Al2Zn3Ag3 (No. 12) | r2SCAN (remark: metallic, and in good metals electrons carry most of the heat) | bulk-to-shear modulus ratio 3.79 | longitudinal sound velocity 4.07 km s⁻¹ | transverse sound velocity 1.80 km s⁻¹ | Debye velocity 2.03 km s⁻¹ | Debye temperature 240 K | minimum lattice thermal conductivity 0.67 W m⁻¹ K⁻¹
C10H22N4O10 (No. 5) | r2SCAN+rVV10 | bulk-to-shear modulus ratio 4.13 | longitudinal sound velocity 5.15 km s⁻¹ | transverse sound velocity 2.20 km s⁻¹ | Debye velocity 2.49 km s⁻¹ | Debye temperature 364 K | minimum lattice thermal conductivity 1.3 W m⁻¹ K⁻¹
Ga4Rh3NiSr2 (No. 115) | r2SCAN (remark: metallic, and in good metals electrons carry most of the heat) | bulk-to-shear modulus ratio 3.20 | longitudinal sound velocity 4.44 km s⁻¹ | transverse sound velocity 2.08 km s⁻¹ | Debye velocity 2.35 km s⁻¹ | Debye temperature 263 K | minimum lattice thermal conductivity 0.68 W m⁻¹ K⁻¹
MnPO3F·2H2O (No. 2) | r2SCAN+U+rVV10 | bulk-to-shear modulus ratio 2.01 | longitudinal sound velocity 5.19 km s⁻¹ | transverse sound velocity 2.84 km s⁻¹ | Debye velocity 3.17 km s⁻¹ | Debye temperature 449 K | minimum lattice thermal conductivity 1.4 W m⁻¹ K⁻¹
V2NiSe4S2 (No. 12) | r2SCAN+rVV10 (remark: metallic, and in good metals electrons carry most of the heat) | bulk-to-shear modulus ratio 1.98 | longitudinal sound velocity 3.75 km s⁻¹ | transverse sound velocity 2.06 km s⁻¹ | Debye velocity 2.30 km s⁻¹ | Debye temperature 258 K | minimum lattice thermal conductivity 0.62 W m⁻¹ K⁻¹
Bi4Th3 (No. 220) | r2SCAN+rVV10 | bulk-to-shear modulus ratio 1.87 | longitudinal sound velocity 3.39 km s⁻¹ | transverse sound velocity 1.90 km s⁻¹ | Debye velocity 2.11 km s⁻¹ | Debye temperature 199 K | minimum lattice thermal conductivity 0.40 W m⁻¹ K⁻¹
ZrHfAs2Se2 (No. 44) | r2SCAN (remark: metallic, and in good metals electrons carry most of the heat) | bulk-to-shear modulus ratio 1.46 | longitudinal sound velocity 4.99 km s⁻¹ | transverse sound velocity 2.99 km s⁻¹ | Debye velocity 3.30 km s⁻¹ | Debye temperature 360 K | minimum lattice thermal conductivity 0.82 W m⁻¹ K⁻¹
Cd2MgO3 (No. 9) | r2SCAN | bulk-to-shear modulus ratio 4.37 | longitudinal sound velocity 5.09 km s⁻¹ | transverse sound velocity 2.13 km s⁻¹ | Debye velocity 2.41 km s⁻¹ | Debye temperature 294 K | minimum lattice thermal conductivity 0.87 W m⁻¹ K⁻¹
Ni2Ge3 (No. 62) | r2SCAN (remark: metallic, and in good metals electrons carry most of the heat) | bulk-to-shear modulus ratio 1.89 | longitudinal sound velocity 5.24 km s⁻¹ | transverse sound velocity 2.92 km s⁻¹ | Debye velocity 3.25 km s⁻¹ | Debye temperature 396 K | minimum lattice thermal conductivity 1.0 W m⁻¹ K⁻¹
Rh4MnY2Ge3 (No. 115) | r2SCAN (remark: metallic, and in good metals electrons carry most of the heat) | bulk-to-shear modulus ratio 3.47 | longitudinal sound velocity 4.98 km s⁻¹ | transverse sound velocity 2.27 km s⁻¹ | Debye velocity 2.56 km s⁻¹ | Debye temperature 294 K | minimum lattice thermal conductivity 0.79 W m⁻¹ K⁻¹
InScF4 (No. 15) | r2SCAN | bulk-to-shear modulus ratio 1.23 | longitudinal sound velocity 3.67 km s⁻¹ | transverse sound velocity 2.29 km s⁻¹ | Debye velocity 2.52 km s⁻¹ | Debye temperature 297 K | minimum lattice thermal conductivity 0.72 W m⁻¹ K⁻¹
AgScTe2 (P-3m1) | r2SCAN+rVV10 | bulk-to-shear modulus ratio 2.63 | longitudinal sound velocity 3.72 km s⁻¹ | transverse sound velocity 1.87 km s⁻¹ | Debye velocity 2.10 km s⁻¹ | Debye temperature 211 K | minimum lattice thermal conductivity 0.47 W m⁻¹ K⁻¹
Ce2Ge3O9 (No. 2) | r2SCAN+U | bulk-to-shear modulus ratio 2.24 | longitudinal sound velocity 6.20 km s⁻¹ | transverse sound velocity 3.28 km s⁻¹ | Debye velocity 3.67 km s⁻¹ | Debye temperature 472 K | minimum lattice thermal conductivity 1.3 W m⁻¹ K⁻¹
C8H17BrN2 (No. 4) | r2SCAN+rVV10 | bulk-to-shear modulus ratio 2.84 | longitudinal sound velocity 3.49 km s⁻¹ | transverse sound velocity 1.71 km s⁻¹ | Debye velocity 1.92 km s⁻¹ | Debye temperature 282 K | minimum lattice thermal conductivity 0.94 W m⁻¹ K⁻¹
ZnCuRuMg (No. 47) | r2SCAN (remark: metallic, and in good metals electrons carry most of the heat) | bulk-to-shear modulus ratio 1.95 | longitudinal sound velocity 5.48 km s⁻¹ | transverse sound velocity 3.02 km s⁻¹ | Debye velocity 3.37 km s⁻¹ | Debye temperature 419 K | minimum lattice thermal conductivity 1.1 W m⁻¹ K⁻¹
RuSc2 (No. 139) | r2SCAN (remark: metallic, and in good metals electrons carry most of the heat) | bulk-to-shear modulus ratio 1.75 | longitudinal sound velocity 5.36 km s⁻¹ | transverse sound velocity 3.05 km s⁻¹ | Debye velocity 3.39 km s⁻¹ | Debye temperature 373 K | minimum lattice thermal conductivity 0.87 W m⁻¹ K⁻¹
CoBa2F6 (No. 2) | r2SCAN+U | bulk-to-shear modulus ratio 2.36 | longitudinal sound velocity 4.48 km s⁻¹ | transverse sound velocity 2.33 km s⁻¹ | Debye velocity 2.61 km s⁻¹ | Debye temperature 314 K | minimum lattice thermal conductivity 0.83 W m⁻¹ K⁻¹